With DFT-PBEsol, we obtain for orthorhombic Ge2Ni3 [Pmma] a density of states within about 0.2 eV of the Fermi level of 0.512 states/eV per atom, a shear modulus (Hill average) of 83.65 GPa, a Young's modulus (Hill average) of 217.3 GPa, a Poisson's ratio (Hill average) of 0.299, a longitudinal speed of sound in a polycrystal of 5.822 km/s and a transverse speed of sound in a polycrystal of 3.118 km/s.
Calculations on triclinic ordered Ta0.25Nb0.75P2 [P1] (+2.4% biaxial strain in the (001) plane) with GAM (remark: doubtful: it relaxed to a cell whose proportions differ from the given one's by over 8%) yield a volume of 15.2 Å³/atom.
Calculations on KCu32Ag6 [P-3m1] with DFT-r2SCAN yield a formation energy of 0.06 eV/atom.
With PBEsol + spin-orbit coupling, we obtain for hexagonal Pt2SnY [P63/mmc] a resistivity rise at 300 K of 0.35 % per K, a resistivity at 77 K of 4.0 μΩ cm, a resistivity of 8nm wire along best of three axes at 300 K of 29 μΩ cm, a current weighted mean free path at 300 K of 7.9 nm, a Drude lifetime at 300 K of 12 fs and an electronic thermal conductivity by Wiedemann Franz at 300 K of 35 W/(m K).
With DFT-HSE06, we obtain for a hafnium vacancy complexed with a fluorine atom occupying an oxygen lattice site in ferroelectric orthorhombic hafnium oxide (remark: the host may rearrange around F_O–v_Hf(0); F_O–v_Hf can rearrange into a lower defect; v_Hf(0) can rearrange into a lower defect; the host may rearrange around v_Hf(0); v_Hf can rearrange into a lower defect) a binding energy (positive if they attract) (between neutral defects) of 5.08 eV.
With r2SCAN+rVV10, we obtain for orthorhombic C4H5NO3 [P212121] a mean Bader basin volume (C) of 7.0 Å³, a mean Bader basin volume (H) of 5.0 Å³, a mean Bader basin volume (O) of 17.2 Å³ and a mean Bader basin volume (N) of 10.1 Å³.
With DFT-r2SCAN, we obtain for hexagonal N2RaTh [P63/mmc] a field gradient Vzz (N) of 1.35 ×10²¹ V/m², a field gradient's asymmetry (N) of 0.00, a quadrupole coupling size (N) of 0.670 MHz and a highest NQR line (N) of 0.502 MHz.
Calculations on an oxygen vacancy in orthorhombic strontium zinc oxide [Pnma] (site 4c at 0.05 0.25 0.74) with DFT-HSE06 (remark: further charges may be stable) yield an emission width at 300 K (hole capture at charge +1) of 0.65 eV.
With DFT-r2SCAN, we obtain for orthorhombic indium titanate [Cmcm] a field gradient Vzz (In) of 9.60 ×10²¹ V/m², a field gradient's asymmetry (In) of 0.96, a quadrupole coupling size (In) of 179 MHz, a highest NQR line (In) of 27.5 MHz, a field gradient Vzz (Ti) of 3.69 ×10²¹ V/m² and a field gradient's asymmetry (Ti) of 0.43.
Calculations on Na2RuO3 [C2/m] with DFT-r2SCAN yield a calculated least direct gap of 0.72 eV.
Calculations on a (01-12) slab of rhombohedral BBe4C2N [R-3m] with DFT-r2SCAN yield a surface energy of 0.79 J/m2.
Calculations on tetragonal Fe2Ga5NbNi8 [P4/mmm] with DFT-r2SCAN yield a largest atomic moment of 3.12 μB, a magnetisation of 0.00 T, a size of the spin polarisation at Fermi level of 0.00 % and a lead of parallel spins over the best other order of -37 meV per magnetic atom.
Calculations on cubic AuHoPb [F-43m] with DFT-HSE06 (remark: 4f levels left out) yield a calculated band gap of 0.00 eV.
With DFT-r2SCAN, we obtain for a (1 0 0) slab of orthorhombic MgPtSr [Pnma] (terminated by Sr over Mg) a work function of 2.51 eV.
With DFT-HSE06, we obtain for orthorhombic AsCa2PZn [Cmc21] a calculated least direct gap of 1.84 eV and a calculated band gap with spin-orbit coupling of 1.58 eV.
Calculations on rhombohedral GeKP [R3m] with DFT (LDA) yield a lowest optical phonon at the zone centre (negative if imaginary) of 104.0 cm⁻¹.
Calculations on NiCu4Zn15 [P4/mmm] with DFT-r2SCAN yield a width of hyperbolic range of 0.00 eV and a mean interband ε2 from 800 to 2500 nm of 19.
With DFT-r2SCAN, we obtain for PtCu14Au [Amm2] a formation energy of -0.01 eV/atom.
Calculations on α-tetraphosphorus pentasulfide with DFT-r2SCAN yield a density of 2.01 g/cm³, an energy above competing phases of 8 meV/atom and a cohesive energy of 3.35 eV/atom. When it is measured, the density is 2.15 g/cm³.
With r2SCAN+rVV10 with HSE06 band edges, we obtain for hexagonal barium nickelate (10-10) on a rhombohedral ferric oxide (01-12) substrate a valence offset (film less substrate) of -0.57 eV and a conduction offset (film less substrate) of -0.82 eV.
Calculations on rhombohedral Cs2F6KNp [R-3m] with r2SCAN+U yield a sizes of spin moments (with spin-orbit coupling, Np) of 3.30 μB and a net spin moment (with spin-orbit coupling) of 3.88 μB per formula unit.
With DFT-PBEsol, we obtain for orthorhombic OSSc [Cmce] (remark: doubtful) a mean electron effective mass of 0.67 m_e.
With HSE06+BSE, we obtain for orthorhombic CdCsF5Na2 [Immm] a binding energy of the lowest direct exciton of 1.629 eV, an energy of the lowest bright exciton of 5.286 eV, an onset of strong absorption (10 per μm) of 5.173 eV, a reflectance at 589 nm of 4.301 % and a refractive index at 589 nm of 1.523.
With r2SCAN+rVV10, we obtain for monoclinic Br4OOsTl [C2/m] an interband ε2 (0.5 eV) of 34, an interband ε2 (0.75 eV) of 12, an interband ε2 (1 eV) of 4.8, an interband ε2 (1.25 eV) of 3.1, an interband ε2 (1.5 eV) of 3.9 and an interband ε2 (2 eV) of 2.8.